r²SCAN+rVV10 run on potassium magnesium bismuth telluride (KMg₂BiTe) (Pnma, No. 62) finished: unit cell volume = 665.4 Å³, number of formula units Z = 4
r²SCAN run on Ba5In4Ga (P4/mmm) finished: volume of the conventional unit cell = 384.4 Å³, number of formula units Z = 1